DFT results

FeB [Cmcm, #63] | r2SCAN | magnetic moment: 1.93 μB per formula unit